Computed values

* Cd2Ni3Co3N2 (space group Pmmm, no. 47): DFT (PBEsol) (remark: another spin order may be lower) magnetic moment per formula unit 3.12 μB
* Ga5FeY3 (space group P-62m, no. 189): DFT-LDA net magnetic moment 0.00 μB per formula unit
* VSe2F5 (space group P-1): r²SCAN+U+rVV10 magnetic moment per formula unit 0.00 μB
* In4NiSr (space group Cmcm, no. 63): r2SCAN meta-GGA magnetic moment 0.00 μB/formula unit
* SrMo2O6 (space group Fm-3m): r2SCAN meta-GGA magnetic moment per formula unit 0.00 μB
* VBe2N3 (space group Cmc2_1, no. 36): HSEsol total spin moment per formula unit 0.00 μB
* CsSc4FeOsTe2 (space group P4/mmm): r2SCAN meta-GGA magnetic moment 0.00 μB/formula unit
* PaNi (space group Cmcm): r2SCAN meta-GGA total spin moment per formula unit 0.00 μB
* C14 Laves phase Re2Y: r2SCAN meta-GGA total magnetic moment 0.00 μB per formula unit
* Co2Ru3 (space group P-3m1, no. 164): r2SCAN meta-GGA (remark: another spin order may be lower) magnetic moment 3.28 μB per formula unit
* PbI2 (space group Cm, no. 8): DFT (PBE) total spin moment 0.00 μB/formula unit
* VLiNa2F6 (space group P2_1/c, no. 14): r²SCAN+U M_tot 2.0 μB per formula unit
* MgPa2O6 (space group Immm): r2SCAN meta-GGA net moment per formula unit 0.00 μB
* alpha-V2Zn2O7: HSE06 hybrid DFT magnetic moment 0.00 μB/formula unit
* Sr2F5 (space group C2/m, no. 12): r2SCAN meta-GGA M_tot 0.00 μB per formula unit
* ZnCdTeSe (space group R3m, no. 160): r²SCAN+rVV10 M_tot 0.00 μB per formula unit
* Cu2AgAsO4 (space group P-1, no. 2): r²SCAN+rVV10 total spin moment 0.11 μB per formula unit
* HfMgN2 (space group I4_1/amd, no. 141): r2SCAN meta-GGA net moment m per formula unit 0.00 μ_B
* OsTe2Br12 (space group C2/m, no. 12): HSE12s (remark: another spin order may be lower) net moment per formula unit 2.00 μB
* GaAlC2H6Te2 (space group P2, no. 3): r2SCAN meta-GGA net moment m per formula unit 0.00 μ_B
* GaZnMg (space group P6_3mc, no. 186): r2SCAN meta-GGA magnetic moment per formula unit 0.00 μB
* inverse spinel Al2MgO4 (space group P4_122, no. 91): r2SCAN meta-GGA net moment m per formula unit 0.00 μ_B
* Mn2FeAs (space group F-43m): mBEEF (remark: doubtful; other calculations of this phase find no net moment) total spin moment 3.0 μB per formula unit
* IrMnAs (space group Pnma, no. 62): r2SCAN meta-GGA magnetic moment 4.0 μB/formula unit